Calculated properties

When cubic CoFe2Mo3C [Fd-3m, No. 227] is calculated with PBE, the unit cell volume is 1340 Å³, the number of formula units Z is 16 and the volume per atom is 11.96 Å³.
When tetragonal InPdSi [I4mm, No. 107] is calculated with PBEsol, the conventional cell volume is 104.9 Å³, the number of atoms in the cell is 6 and the volume per atom is 17.49 Å³.
When monoclinic Pt5Pd5Mg2 [C2/m, No. 12] is calculated with r²SCAN, the cell volume is 363.4 Å³ and the number of atoms in the cell is 24.
When tetragonal Li2RbOCl [P4/mmm, No. 123] is calculated with MACE-MPA-0+D3(BJ) (machine-learned potential), the volume of the conventional unit cell is 98.92 Å³, the number of atoms in the cell is 5 and the volume per atom is 19.78 Å³.
We ran HSE06+D3 on trigonal antimony selenide bromide [P3m1, No. 156] and found that its cell volume V is 90.77 Å³ and its number of formula units Z is 1.
When SMoO6 [P4/mmm] is calculated with PBE, the conventional cell volume (Z = 1) is 91.39 Å³.
We ran revPBE on zeta-Fe2N-type vanadium hemicarbide and found that its cell volume V is 132.8 Å³ and its number of formula units Z is 4.
When tetragonal ReK2RbO4 [I-4, No. 82] is calculated with r²SCAN, the unit cell volume is 309.5 Å³, the number of atoms in the cell is 16 and the volume per atom is 19.34 Å³.
When orthorhombic Cu4Y3Ge4 [Immm, No. 71] is calculated with r²SCAN, the unit cell volume is 385.0 Å³, the number of atoms in the cell is 22 and the volume per atom is 17.50 Å³.
We ran r²SCAN on monoclinic Ca2N2Br [C2/c, No. 15] and found that its volume of the unit cell (20 atoms) is 360.8 Å³.
We ran r²SCAN on tetragonal Al2CuRh3 [P4/mmm, No. 123] and found that its unit cell volume is 78.12 Å³, its number of formula units Z is 1 and its volume per atom is 13.02 Å³.
We ran PBE on monoclinic NiPdGe2 [P21/m, No. 11] and found that its unit cell volume (8 atoms) is 121.3 Å³.
We ran r2SCAN+rVV10 on monoclinic diarsenic trisulfide [C2, No. 5] and found that its unit cell volume is 480.8 Å³ and its number of formula units Z is 4.
We ran r²SCAN on monoclinic Co2UGe2 [C2/m, No. 12] and found that its cell volume V (Z = 4) is 314.0 Å³.
When trigonal Te2MoO9 [P-3m1, No. 164] is calculated with PET-OMAD-S (machine-learned potential), the volume of the unit cell (Z = 1) is 173.3 Å³.
When monoclinic C3HClO3 [P21/c, No. 14] is calculated with rVV10, the conventional cell volume (32 atoms) is 415.7 Å³ and the volume per atom is 12.99 Å³.
When tetragonal AlCu2Ti [P4/mmm, No. 123] is calculated with PBEsol, the conventional cell volume is 54.09 Å³, the number of atoms in the cell is 4 and the volume per atom is 13.52 Å³.
When InNbO4 [P2/c] is calculated with r2SCAN+rVV10, the volume of the unit cell is 143.9 Å³ and the number of atoms in the cell is 12.
When orthorhombic Nb2TaNa3O9 [Amm2, No. 38] is calculated with PBE, the unit-cell volume (Z = 2) is 378.3 Å³.
When hexagonal Zn3La5Ca [P63/mcm, No. 193] is calculated with r²SCAN, the volume of the unit cell is 528.1 Å³ and the number of atoms in the cell is 18.
When trigonal PtSnZrS6 [P3m1, No. 156] is calculated with r2SCAN+D3(BJ), the unit-cell volume is 192.4 Å³, the number of atoms in the cell is 9 and the volume per atom is 21.37 Å³.
When rhombohedral Sn3Ge2 [R3m, No. 160] is calculated with GFN1-xTB (tight binding), the unit cell volume (hexagonal axes, 30 atoms) is 884.8 Å³ and the volume per atom is 29.49 Å³.
We ran LDA on HfNi2As2 [I4/mmm] and found that its unit cell volume is 143.1 Å³ and its number of formula units Z is 2.
We ran r²SCAN on monoclinic ScLiK2I3Br3 [Cm, No. 8] and found that its unit-cell volume is 674.8 Å³ and its number of formula units Z is 2.